DFT results

crystal	space group	functional	result
CaPd2PtB	P4/mmm	r2SCAN	closest Pt–B contact distance 2.09 Å; closest Pd–B contact distance 2.16 Å; closest Ca–Pd contact distance 3.01 Å
CsRuS2	C2/m	r2SCAN+rVV10	closest Ru–S contact distance 2.25 Å; closest Cs–S contact distance 3.43 Å